First-principles data

Compound  Symmetry  Method  Result
KInTe2  #140  r2SCAN, of the electrons alone, at long wavelengths  optical birefringence 0.459; refraction index 2.620
Mg3PbSe4  #215  GGA-PBEsol  mean atomic volume 29.1 Å3/atom
CaNi3Mn4O12  #146  r²SCAN  mean atomic volume 9.8 Å3/atom
Cr2PtAu  #123  GGA-PBE  largest atomic magnetic moment 2.96 μ_B; volume magnetization μ0M 0.00 T; magnitude of the spin polarisation of the Fermi-level density of states 0.0 %; energetic preference for ferromagnetism over the lowest-lying alternative ordering -486 meV per magnetic atom